Calculated properties

MnCs2Se2 (space group No. 72) by GGA-PBEsol => unit cell volume (Z = 4) 707.9 Å³
In12C2P3N (space group No. 1) by GGA-PBEsol => unit cell volume 361.9 Å³, number of formula units Z 1, volume per atom 20.11 Å³